According to DFT (r2SCAN), LaMgZnIn (space group F-43m) has an energy above the ground-state hull of 85 meV atom⁻¹, a cohesive energy of the solid of 2.77 eV/atom, a D(EF) of 0.28 per eV per atom, a bare electronic specific heat coefficient γ of 2.60 mJ/(mol K²) and a D_calc of 5.81 g cm⁻³.
At the DFT (r2SCAN) level, Mg5Rh2Ir (space group I4/mmm) shows an energy above the ground-state hull of 59 meV atom⁻¹, a cohesive energy of the solid of 3.68 eV/atom, a D(EF) of 0.34 per eV per atom, a bare electronic specific heat coefficient γ of 6.40 mJ/(mol K²), a D_calc of 6.89 g cm⁻³ and an E_form (SOC) of -0.354 eV/atom.
According to DFT (r2SCAN), CuAu4Zn7 (space group P-1) has an energy above the ground-state hull of 37 meV atom⁻¹, a cohesive energy of the solid of 2.48 eV/atom, a D(EF) of 0.22 per eV per atom, a bare electronic specific heat coefficient γ of 6.1 mJ/(mol K²), a D_calc of 12.06 g cm⁻³ and an E_form (SOC) of -0.170 eV/atom.
According to DFT (r2SCAN), Rh2NiGe (space group Fmmm) has an energy above the ground-state hull of 61 meV atom⁻¹, a cohesive energy of the solid of 5.14 eV/atom, a D(EF) of 0.76 per eV per atom, a bare electronic specific heat coefficient γ of 7.16 mJ/(mol K²) and a D_calc of 10.77 g cm⁻³.
At the DFT (r2SCAN) level, Hf2Ru5B4 (space group Pbam) shows an energy above the ground-state hull of 0.0 meV atom⁻¹, a cohesive energy of the solid of 6.89 eV/atom, a D(EF) of 0.41 per eV per atom, a bare electronic specific heat coefficient γ of 10.7 mJ/(mol K²), a D_calc of 11.6 g cm⁻³ and an E_form (SOC) of -0.625 eV/atom.
At the DFT (r2SCAN) level, PdCuAs (space group I4mm) shows an energy above the ground-state hull of 131 meV atom⁻¹, a cohesive energy of the solid of 3.73 eV/atom, a D(EF) of 0.38 per eV per atom, a bare electronic specific heat coefficient γ of 2.67 mJ/(mol K²) and a D_calc of 9.28 g cm⁻³.
At the DFT (r2SCAN) level, Hf4SnC2S (space group P-6m2) shows an energy above the ground-state hull of 0.0 meV atom⁻¹, a cohesive energy of the solid of 7.02 eV/atom, a D(EF) of 0.33 per eV per atom, a bare electronic specific heat coefficient γ of 6.32 mJ/(mol K²), a D_calc of 11.47 g cm⁻³ and an E_form (SOC) of -1.161 eV/atom.
At the r²SCAN+rVV10 level, BaAu2BiP (space group P2_1/m) shows an energy above the ground-state hull of 25 meV atom⁻¹, a cohesive energy of the solid of 3.79 eV/atom, a D(EF) of 0.18 per eV per atom, a bare electronic specific heat coefficient γ of 2.05 mJ/(mol K²), a D_calc of 9.89 g cm⁻³ and an E_form (SOC) of -0.594 eV/atom.
According to DFT (r2SCAN), Nb2PtAu (space group P4/mmm) has an energy above the ground-state hull of 51 meV atom⁻¹, a cohesive energy of the solid of 5.89 eV/atom, a D(EF) of 0.65 per eV per atom, a bare electronic specific heat coefficient γ of 6.16 mJ/(mol K²), a D_calc of 14.36 g cm⁻³ and an E_form (SOC) of -0.417 eV/atom.
At the DFT (r2SCAN) level, Ni12B5As (space group Immm) shows an energy above the ground-state hull of 53 meV atom⁻¹, a cohesive energy of the solid of 5.21 eV/atom, a D(EF) of 0.52 per eV per atom, a bare electronic specific heat coefficient γ of 21.8 mJ/(mol K²) and a D_calc of 8.35 g cm⁻³.
At the DFT (r2SCAN) level, ScZn12 (space group I4/mmm) shows an energy above the ground-state hull of 0.0 meV atom⁻¹, a cohesive energy of the solid of 1.83 eV/atom, a D(EF) of 0.19 per eV per atom, a bare electronic specific heat coefficient γ of 5.7 mJ/(mol K²) and a D_calc of 7.22 g cm⁻³.
According to DFT (r2SCAN), HfTiCu (space group P4/mmm) has an energy above the ground-state hull of 24 meV atom⁻¹, a cohesive energy of the solid of 5.09 eV/atom, a D(EF) of 0.49 per eV per atom, a bare electronic specific heat coefficient γ of 3.48 mJ/(mol K²), a D_calc of 9.51 g cm⁻³ and an E_form (SOC) of -0.115 eV/atom.
According to DFT (r2SCAN), ScPtCuSn (space group F-43m) has an energy above the ground-state hull of 128 meV atom⁻¹, a cohesive energy of the solid of 4.92 eV/atom, a D(EF) of 0.32 per eV per atom, a bare electronic specific heat coefficient γ of 3.04 mJ/(mol K²), a D_calc of 10.33 g cm⁻³ and an E_form (SOC) of -0.687 eV/atom.
At the DFT (r2SCAN) level, La2RuIrIn4 (space group Amm2) shows an energy above the ground-state hull of 0.0 meV atom⁻¹, a cohesive energy of the solid of 4.47 eV/atom, a D(EF) of 0.38 per eV per atom, a bare electronic specific heat coefficient γ of 7.12 mJ/(mol K²), a D_calc of 9.18 g cm⁻³ and an E_form (SOC) of -0.608 eV/atom.
At the DFT (r2SCAN) level, YCoNi2 (space group R-3m) shows an energy above the ground-state hull of 56 meV atom⁻¹, a cohesive energy of the solid of 4.77 eV/atom, a D(EF) of 0.85 per eV per atom, a bare electronic specific heat coefficient γ of 8.00 mJ/(mol K²) and a D_calc of 7.67 g cm⁻³.
At the DFT (r2SCAN) level, Ti5Ge3O (space group P6_3/mcm) shows an energy above the ground-state hull of 0.0 meV atom⁻¹, a cohesive energy of the solid of 5.47 eV/atom, a D(EF) of 0.53 per eV per atom, a bare electronic specific heat coefficient γ of 11.16 mJ/(mol K²) and a D_calc of 6.19 g cm⁻³.